Simulation summary

Q: What does DFT-r2SCAN give for amorphous Ta46Ti44Ni10 (remark: a learned potential made the glass; some cells are partly ordered)?
A: The vibrational entropy S_vib at 300 K is 4.33 k_B per atom and the zero-point energy (ZPE) is 28.9 meV/atom.

Q: What does PBEsol+DMFT at 600 K with a fixed double counting give for Ti3Fe3GaSi2 [P-62m] (double counting: fixed, bands: pbesol, kelvin: 600)?
A: The smaller of the magnetic-ion shares of the valence and conduction band edge states in DMFT, taken as 0 when no gap exists or a wide band sets it is 0.00 % and the electronic heat capacity coefficient by DMFT is 59.4 mJ/(mol K²).

Q: What does DFT-r2SCAN give for LaTcSi [P4/nmm, #129]?
A: The convex hull distance ΔE_hull is 0.0 meV/atom, the atomisation energy per atom is 5.59 eV atom⁻¹, the total DOS at the Fermi energy is 0.52 per eV per atom, the γ_bare is 3.69 mJ/(mol K²) and the ρ_calc is 6.67 g/cm³.

Q: What does DFT-r2SCAN give for ZrTi5N4 [C2/m]?
A: The convex hull distance ΔE_hull is 85 meV/atom, the atomisation energy per atom is 6.41 eV atom⁻¹, the total DOS at the Fermi energy is 0.50 per eV per atom, the γ_bare is 11.8 mJ/(mol K²) and the ρ_calc is 5.39 g/cm³.